Calculated properties

When the (100) facet of orthorhombic LaFe$_{2}$Al$_{8}$ (No. 55) (Al-terminated, with 2 Al beneath) is calculated with r²SCAN, the shift of the outer Al atoms toward the vacuum, relative to the slab midplane is -0.04 Å.

When the (001) facet of tetragonal Zr$_{2}$Zn (No. 139) (Zr-terminated, with Zn beneath) is calculated with r²SCAN, the shift of the outer Zr atoms toward the vacuum, relative to the slab midplane is -0.15 Å.